DFT results

chalcopyrite copper aluminum selenide (CuAlSe2)
functional: GGA-PBEsol
mean linear thermal expansion coefficient at 300 K: 6.447 10⁻⁶/K
mean Grüneisen parameter at 300 K: 0.788
heat capacity at constant pressure at 300 K: 92.20 J/(mol K)
entropy at 298.15 K: 134.20 J/(mol K)

Nb₃Co₂Al₃ [P-62m, hexagonal], same cell size and shape as Nb₃Co₂In₃
functional: PBEsol+DMFT
electronic heat capacity coefficient γ: 36.216 mJ/(mol K²)